{"formula": "chalcopyrite CuAlTe2", "case": "(001) in-plane biaxial strain of -2.4%", "xc": "optB86b-vdW+U", "E_strained − E_unstrained [meV per atom]": 6.467, "mean in-plane stress σ_∥ (positive = tensile) [GPa]": -1.597}